Computed values

Q: What does SevenNet-l3i5 (machine-learned potential) give for rock-salt YN (Fm-3m)?
A: The cell volume is 119.2 Å³, the number of atoms in the cell is 8 and the volume per atom is 14.90 Å³.

Q: What does PET-OMAD-S (machine-learned potential) give for LaHf$_2$Ir$_2$ (I4/mmm)?
A: The cell volume is 219.7 Å³ and the number of atoms in the cell is 10.